Computed values

We ran r2SCAN on the (10-14) surface of NaScS2 (R-3m) and found that its surface ionization potential (semilocal DFT) is 5.41 eV and its surface EA (semi-local DFT) is 3.35 eV.
We ran r2SCAN+rVV10 on the (100) surface of orthorhombic AlAs4Si2Tl (Ima2) and found that its surface ionization potential (semilocal DFT) is 4.43 eV and its surface EA (semi-local DFT) is 3.39 eV.
When the (0001) surface of trigonal I2Pb2Te (P-3m1) is calculated with r2SCAN+rVV10, the surface ionization potential (semilocal DFT) is 5.97 eV and the surface EA (semi-local DFT) is 4.19 eV.
When the (001) surface of tetragonal OSeTh (P4/nmm) is calculated with r2SCAN+rVV10, the surface ionization potential (semilocal DFT) is 6.21 eV and the surface EA (semi-local DFT) is 5.04 eV.